Computed values

| Compound | Space group | System | Method | Remark | Surface formation energy [J/m2] |
|---|---|---|---|---|---|
| zirconium tantalum nitride Zr$_{3}$TaN$_{4}$ | Pm$\bar{3}$m | (310)-oriented surface | DFT (r2SCAN) | - | 1.9 |
| Ti$_{2}$PTe$_{2}$(0001) surface | R$\bar{3}$m | - | r2SCAN+rVV10 | - | 0.2 |
| barium manganese bismuth oxide Ba$_{2}$Mn$_{2}$Bi$_{2}$O | P6$_{3}$/mmc | (11$\bar{2}$0)-oriented surface | DFT (r2SCAN) | - | 0.7 |
| strontium platinum palladium oxide SrPtPdO$_{6}$ | P312 | (11$\bar{2}$0)-oriented surface, 10.4 Å thick layer | mBEEF | doubtful: it includes the strain energy of another functional's geometry | 1.3 |
| Cd5SeS4 | I-4 | (210) surface | r2SCAN+rVV10 | - | 0.6 |
| scheelite-type NaCeMo$_{2}$O$_{8}$(001) surface | I$\bar{4}$ | - | r2SCAN+U | may be polar | 0.7 |
| Hf$_{2}$TeSe(11$\bar{2}$4) surface | P$\bar{6}$m2 | - | DFT (r2SCAN) | - | 1.3 |
| Ga5P3Te3 | Cm | (22-1) surface | DFT (r2SCAN) | - | 0.6 |
| LaCoAsN | P4/nmm | (101) surface, ending in AsN over Co | DFT (r2SCAN) | - | 1.2 |
| Rh2NbIn | I4/mmm | (213) surface | r2SCAN+rVV10 | - | 2.2 |
| Ge$_{2}$SeS(10$\bar{1}$1) surface | R3m | - | DFT (r2SCAN) | perhaps lowered by a distortion | 0.3 |
| gallium aluminum nitride Ga$_{3}$AlN$_{4}$ | Pm | (001)-oriented surface | DFT (r2SCAN) | - | 1.9 |
| NaGaGeO$_{4}$(21$\bar{3}$1) surface | R3 | - | DFT (r2SCAN) | perhaps lowered by a distortion | 1.2 |
| Y$_{3}$Au$_{5}$ intermetallic | P$\bar{6}$2m | (10$\bar{1}$0)-oriented surface, 6.3 Å thick layer | N12 | doubtful: it includes the strain energy of another functional's geometry | 1.2 |
| Li$_{3}$Ti$_{3}$V$_{5}$Co$_{8}$Si$_{8}$(100) surface | Pmm2 | spin-restricted | DFT (r2SCAN) | - | 2.6 |
| Ba₂AuN(11-20) slab | No. 166 | 6.0 Å film | WC | doubtful: it includes the strain energy of another functional's geometry | 0.8 |